- C6H4BCl3N2Se (C2/m): r2SCAN+rVV10 energy above hull 269 meV/atom, cohesive energy 4.83 eV/atom, density 2.09 g/cm³
- BaLa2In2S7 (Pbam): DFT-r2SCAN energy above hull 0.0 meV/atom, cohesive energy 4.78 eV/atom, density 4.83 g/cm³
- UO2(HSO4)2 (P21/c): DFT-r2SCAN energy above hull 0.0 meV/atom, cohesive energy 4.79 eV/atom, density 3.78 g/cm³, formation energy with spin-orbit coupling -1.825 eV/atom
- AgB₄O₆F (C2): r2SCAN+rVV10 energy above hull 15 meV/atom, cohesive energy 6.22 eV/atom, density 3.32 g/cm³
- I₂O₅ (P2₁/c): r2SCAN+rVV10 energy above hull 0.0 meV/atom, cohesive energy 2.74 eV/atom, density 5.29 g/cm³, formation energy with spin-orbit coupling -0.270 eV/atom [observed: density = 4.98 g/cm³ (298 K), formation enthalpy = -158.07 kJ/mol (298 K)]
- AgMgCr₂O₈ (C2/m): DFT-r2SCAN energy above hull 24 meV/atom, cohesive energy 4.61 eV/atom, density 3.89 g/cm³
- Rb₅PuO₄ (P-1): r2SCAN+rVV10 energy above hull 40 meV/atom, cohesive energy 3.74 eV/atom, density 4.26 g/cm³, formation energy with spin-orbit coupling -1.831 eV/atom
- Ag₂P₂O₇ (C2/m): DFT-r2SCAN energy above hull 9 meV/atom, cohesive energy 4.51 eV/atom, density 4.65 g/cm³